Computed values

Sr2CuAu3Zn4 (P-4m2, No. 115) by r2SCAN -> energy above hull (E_hull) 35 meV atom⁻¹, energy of cohesion 2.82 eV atom⁻¹, total DOS at the Fermi energy 0.41 per eV per atom, unenhanced Sommerfeld coefficient γ 9.6 mJ/(mol K²), calculated density 8.77 g/cm3, ΔE_f with SOC -0.467 eV atom⁻¹